r2SCAN+rVV10 run on lithium silver cerium chloride (LiAg2CeCl8) (P2/m, No. 10) finished: total spin moment = 1.00 μB per formula unit
r2SCAN run on AsInTe3 (R3m, No. 160) finished: total spin moment = 0.00 μB per formula unit
HSE06+D3 run on sodium tin trifluoride (R3c, No. 161) finished: total spin moment = 0.00 μB per formula unit
PBE run on Sc-Ga-Al compound Sc6GaAl (P-6m2, No. 187) finished: total spin moment = 2.21 μB per formula unit
r2SCAN run on Mo-Ni-Ru compound MoNi4Ru (Cmcm, No. 63) finished: total spin moment = 0.51 μB per formula unit
r2SCAN run on Ni4P3S5 (R3) (remark: the magnetic order is undecided) finished: total spin moment = 1.11 μB per formula unit
HSE06 run on Lu2ZnZrO6 (P21/c) finished: total spin moment = 0.00 μB per formula unit
r2SCAN run on lanthanum indium silicide (LaInSi) (Imma, No. 74) finished: total spin moment = 0.00 μB per formula unit
LDA run on Pt-Co-Rh-Cu compound Pt4CoRhCu8 (P2/m, No. 10) (remark: another spin order may be lower) finished: total spin moment = 1.93 μB per formula unit
r2SCAN run on MgZnMo2N4 (P-3m1) finished: total spin moment = 0.00 μB per formula unit
r2SCAN run on Ba2GaSe3 (C2/m) finished: total spin moment = 0.00 μB per formula unit
r2SCAN run on yttrium cobalt aluminum germanide (Y2Co4AlGe3) (P-4m2, No. 115) finished: total spin moment = 0.00 μB per formula unit
r2SCAN+rVV10 run on cesium chromium fluoride (Cs2CrF6) (Fm-3m, No. 225) finished: total spin moment = 2.00 μB per formula unit
v2-sregTM run on Gd-Ni-Al compound GdNiAl (P-62m, No. 189) finished: total spin moment = 7.25 μB per formula unit
r2SCAN+rVV10 run on Ga2GeMgN4 (I-42m, No. 121) finished: total spin moment = 0.00 μB per formula unit
r2SCAN run on strontium magnesium hydride (Sr6Mg7H26) (C2/m, No. 12) finished: total spin moment = 0.00 μB per formula unit
PBE run on cesium calcium bismuth fluoride (CsCaBiF6) (P21/m, No. 11) finished: total spin moment = 0.00 μB per formula unit
r2SCAN run on Fe-Be-Al compound FeBe4Al (F-43m, No. 216) finished: total spin moment = 0.00 μB per formula unit
r2SCAN run on BaO6RuSrTi (F-43m, No. 216) (remark: another spin order may be lower) finished: total spin moment = 2.0 μB per formula unit
r2SCAN run on Fe-Co-Pd-Ni compound FeCoPdNi (Pmmm, No. 47) (remark: another spin order may be lower) finished: total spin moment = 5.80 μB per formula unit
HSE06 run on La4BiO4I (P4/mmm) finished: total spin moment = 0.00 μB per formula unit
r2SCAN run on barium platinum silicide (BaPtSi3) (I4mm, No. 107) finished: total spin moment = 0.00 μB per formula unit
r2SCAN run on BaPt(CN)4 (P4/mmm) finished: total spin moment = 0.00 μB per formula unit
PBE run on Ho-Zn compound HoZn2 (Imma, No. 74) (remark: 4f moments left out) finished: total spin moment = 0.00 μB per formula unit